Computed values

| crystal | space group | system | functional | remark | result |
|---|---|---|---|---|---|
| ordered KLiS0.5Se0.5 | P4mm, #99 | - | DFT-r2SCAN | - | mean electron effective mass 0.34 electron masses |
| Cs2Li2UTe4 | C2/m | - | r²SCAN+rVV10 | - | volume 35.4 Å³ per atom |
| sodium vanadium bromide NaVBr6 | F-43m, #216 | - | PET-OMat-S (machine-learned potential) | - | volume 34.0 Å³ per atom |
| magnesium hafnium oxide Mg2HfO4 | C2/m, #12 | (100) surface plane | DFT-r2SCAN | - | surface ionization energy 6.59 eV |
| BaMg2(PO4)2 | R-3 | - | DFT-r2SCAN | - | field gradient Vzz (Ba) 11.3 ×10²¹ V/m²; field gradient's asymmetry (Ba) 0.00; quadrupole coupling size (Ba) 64.4 MHz; highest NQR line (Ba) 32.2 MHz; field gradient Vzz (Mg) -0.24 ×10²¹ V/m²; field gradient's asymmetry (Mg) 0.00 |
| thallium gallium oxide TlGaO2 | Ima2, #46 | (310) surface plane | DFT-r2SCAN | - | surface energy 0.77 J/m² |
| Ba2MgCd3Ge4 | C222 | -0.5% biaxial strain in the (001) plane | DFT-HSE06 | - | energy relative to the unstrained cell 0.324 meV/atom; mean in-plane stress, positive in tension -0.449 GPa |
| intermetallic Ca8Co | Fm-3m, #225 | +1.5% uniaxial deformation along [110], cell otherwise fixed | DFT-PBEsol | doubtful | density of states within about 0.2 eV of the Fermi level 0.789 states/eV per atom |
| 4H-SiC(0001) covered by ZrRu | - | - | r²SCAN with HSE06 band edges | this method failed its lab check | electron barrier 1.85 eV; hole barrier 1.29 eV |
| chalcopyrite CdSnP2 | I-42d, #122 | shear strain of +3% between the [110] and [001] directions | DFT-PBEsol | - | lowest optical phonon at the zone centre (negative if imaginary) 56.07 cm⁻¹ |
| NiTeSe4 | C2/m, #12 | - | r²SCAN+rVV10 | - | net magnetic moment 0.05 μB per atom |
| CaAl2Si2 | P-3m1 | holes | HSE06 with spin–orbit coupling | - | Seebeck coefficient at 300 K (doping 1e+18 per cm³) -41 μV/K; Seebeck coefficient at 300 K (doping 1e+19 per cm³) -38 μV/K; Seebeck coefficient at 300 K (doping 1e+20 per cm³) 3 μV/K; Seebeck coefficient at 300 K (doping 1e+21 per cm³) 26 μV/K |